HSE06 with spin–orbit coupling run on Na2GeTeO6 (P-31c), electrons finished: Seebeck coefficient at 300 K and a carrier concentration of 1e+18 cm⁻³ = -395 uV/K, Seebeck coefficient at 300 K and a carrier concentration of 1e+19 cm⁻³ = -205 uV/K, Seebeck coefficient at 300 K and a carrier concentration of 1e+20 cm⁻³ = -66 uV/K
r2SCAN shifted to the HSE06 gap run on trigonal francium plutonium fluoride (Fr₂PuF₆) (P3̄m1) finished: refractive index in the long-wavelength limit = 1.55, high-frequency dielectric constant = 2.39, refractive index at a wavelength of 589 nm = 1.56, Δn (long-wavelength limit) = 0.032, birefringence at 589 nm = 0.033, Abbe number = 78